{"compound": "beta-sodium ferrite", "method": "r²SCAN+U", "gravimetric heat capacity at constant volume (298 K) [kJ/(kg K)]": 0.714}
{"compound": "TcZrHf₁₄O₃₂", "space_group": "P1, triclinic", "method": "r²SCAN", "volume [A^3/atom]": 12}
{"compound": "InAl4Sb5", "space_group": "I-4m2", "system": "-2.4% biaxial strain in the (001) plane", "method": "r²SCAN+D3(BJ)-ATM", "low-frequency dielectric constant": 12}
{"compound": "Ni₂La₃Si₃", "space_group": "Cmcm, orthorhombic", "method": "r²SCAN", "N(E_F) [per eV per atom]": 0.53}
{"compound": "Gd₃CCl₃", "space_group": "I4₁32, cubic", "method": "r²SCAN", "N_5d(E_F) of Gd in states/(eV·Gd atom)": 0.42, "N_4f(E_F) of Gd in states/(eV·Gd atom)": 0.053, "N_2p(E_F) of C in states/(eV·C atom)": 0.076, "N_3p(E_F) of Cl in states/(eV·Cl atom)": 0.028}
{"compound": "C₉H₁₁N₃O₂", "space_group": "Cc, monoclinic", "method": "r²SCAN with spin–orbit coupling", "SOC-induced valence-band spin splitting [meV]": 0.00, "energy separation of the spin-split conduction bands [meV]": 0.00}
{"compound": "BiRh₂Hf₂Sb", "space_group": "Pm, monoclinic", "method": "r²SCAN", "m_e* along b [m_e]": 1.1, "electron effective mass along [10−1] [m_e]": 1.1, "electron effective mass along [101] [m_e]": 1.2}
{"compound": "ZrNbIn2", "space_group": "P4/mmm", "method": "r²SCAN", "dip position in the reflection spectrum [nm]": 520, "reflectivity at the bottom of the spectral dip [%]": 42}
{"compound": "nickel metavanadate (NiV₂O₆)", "space_group": "C2/m, monoclinic", "system": "at a temperature of 300 K", "method": "r²SCAN+U", "heat-carrier mean free path (median) [nm]": 11, "median velocity of the phonons responsible for heat conduction [km/s]": 3.4, "median phonon scattering time for heat-carrying modes [ps]": 3.0}
{"compound": "NiAu4Zn3", "space_group": "P4/mmm", "method": "PET-OMat-S (machine-learned potential)", "wavenumber of the lowest-lying optical phonon at the Brillouin zone centre (negative if imaginary) [cm^-1]": 40.28}
{"compound": "MgCaSr₂Se₄", "space_group": "P2/m, monoclinic", "system": "conduction electrons", "method": "HSE06 with spin–orbit coupling", "largest ratio of power factor to scattering time at 300 K with a thermopower of at least 100 μV/K in magnitude [×10¹⁰ W/(m K² s)]": 8.8}
{"compound": "Zr2Ta3C5", "space_group": "I4/mmm", "system": "(001) surface, 11.3 Å film", "method": "optB86b-vdW", "remark": "doubtful", "vacuum work function [eV]": 3.2}
{"compound": "CaNiCuP2", "space_group": "I-4m2", "method": "r²SCAN", "net magnetization [μ_B/atom]": 0.0}
{"compound": "Cu₂PtMg", "space_group": "P4/mmm, tetragonal", "method": "r²SCAN", "ΔE_f [eV atom⁻¹]": -0.4}
{"compound": "PdIr₂YB", "space_group": "P4/mmm, tetragonal", "method": "r²SCAN", "elastic tensor component C11 [GPa]": 385, "elastic tensor component C12 [GPa]": 155, "elastic tensor component C13 [GPa]": 113, "elastic tensor component C33 [GPa]": 333, "elastic tensor component C44 [GPa]": 46.4, "elastic tensor component C66 [GPa]": 104}
{"compound": "InZn₃AgS₅", "space_group": "P1, triclinic", "system": "V_Ag, Wyckoff site 1a, x = 0, y = 0, z = 0", "method": "r²SCAN with HSE06 band edges", "remark": "further charges may be stable", "PL FWHM (300 K, electron capture, initial charge 0) [eV]": 0.51}
{"compound": "InWO", "space_group": "P-1", "method": "r²SCAN", "ΔE_f [eV atom⁻¹]": -1.0}
{"compound": "VC", "space_group": "P63/mmc", "method": "r²SCAN+rVV10", "net magnetization [μ_B/atom]": 0.0}
{"compound": "NaLiInBr3", "space_group": "P21/m", "method": "r²SCAN+rVV10", "volume [A^3/atom]": 29}
{"compound": "Mn₃La₂CaO₉", "space_group": "P-3c1, trigonal", "method": "r²SCAN+U", "absolute value of the nuclear quadrupole coupling constant of lanthanum [MHz]": 29.2, "La NQR frequency ν_NQR (highest line) [MHz]": 6.26}
{"compound": "NbCrAlO₆", "space_group": "P4₂nm, tetragonal", "method": "r²SCAN+U", "saturation magnetisation μ_0M_s [T]": 0.26}
{"compound": "KLuS₂(10-14)/rhombohedral MoS₂(0001)", "method": "r²SCAN+rVV10", "interfacial work of separation [J/m2]": 0.35, "minimum interfacial distance [Å]": 3.32, "interface dipole potential step ΔV [eV]": -0.26}
{"compound": "NdBa₂SbO₆", "space_group": "R-3, rhombohedral", "system": "F_O, under the most favorable growth conditions for the defect", "method": "r²SCAN with HSE06 band edges", "energy of defect formation with the Fermi level at the gap centre [eV]": 0.72}
{"compound": "FeSb2O6", "space_group": "P42/mnm", "method": "r²SCAN+U", "average phonon wavenumber [cm^-1]": 390, "θ_D (from mean phonon frequency) [K]": 748, "widest phononic band gap [cm^-1]": 36, "zero-point energy (ZPE) [meV/atom]": 72.5, "gravimetric heat capacity at constant volume (298 K) [kJ/(kg K)]": 0.417}
{"compound": "I4/mmm In(001) on P42/nmc ZrO2(001)", "method": "r²SCAN+rVV10", "remark": "this method failed a lab check: work of separation", "interfacial work of separation [J/m2]": 0.39}
{"compound": "Gd3AuO6", "space_group": "P-1", "method": "r²SCAN", "ω_max [cm^-1]": 658, "highest long-wavelength LO phonon frequency ω_LO [cm^-1]": 657, "average phonon wavenumber [cm^-1]": 302, "θ_D (from mean phonon frequency) [K]": 580, "widest phononic band gap [cm^-1]": 0, "zero-point energy (ZPE) [meV/atom]": 56.2}
{"compound": "SnPdGe", "space_group": "F-43m, cubic", "method": "r²SCAN", "density of states at the Fermi level with spin-orbit coupling [per eV per atom]": 0.35}
{"compound": "Sr2Ni2Cu15", "space_group": "R-3m", "method": "r²SCAN", "absorptive part of the interband relative permittivity at 0.5 eV": 96, "absorptive part of the interband relative permittivity at 0.75 eV": 47, "absorptive part of the interband relative permittivity at 1 eV": 36, "absorptive part of the interband relative permittivity at 1.25 eV": 29, "absorptive part of the interband relative permittivity at 1.5 eV": 21, "absorptive part of the interband relative permittivity at 2 eV": 15}
{"compound": "Ti3TaZn", "space_group": "C2/m", "method": "r²SCAN", "titanium 3d occupation number per atom": 3.0, "occupied Ti 3d band centre relative to E_F [eV]": -1.19, "tantalum 5d occupation number per atom": 4.2, "occupied Ta 5d band centre relative to E_F [eV]": -1.53, "zinc 3d occupation number per atom": 9.9, "occupied Zn 3d band centre relative to E_F [eV]": -7.16}
{"compound": "beta-Cu2P2O7", "space_group": "C2/m", "method": "HSE", "ε_inf": 3.10, "refr. index": 1.76, "birefringence": 0.153, "normal-incidence reflectance below the band gap": 0.076, "electronic polarizability [Å³ per formula unit]": 11.9}
{"compound": "MgPd6Zn5", "space_group": "Cmmm", "method": "r²SCAN", "first-neighbor distance r(Pd–Zn) [Å]": 2.62, "first-neighbor distance r(Mg–Pd) [Å]": 2.68}
{"compound": "AgGeSeF", "space_group": "P4/nmm, tetragonal", "method": "LC-ωPBE", "calculated E_g [eV]": 5.7}